With HSE06, we obtain for cubic MgY3O [Pm-3m] (with the lattice vectors of MgSc3O) a lowest optical phonon at the zone centre (negative if imaginary) of 130.2 cm⁻¹.
Calculations on tetragonal Mo2IrRh [P4/mmm] ((001) biaxial strain, ε = +0.8%) with r2SCAN yield a lowest optical phonon at the zone centre (negative if imaginary) of 116.0 cm⁻¹.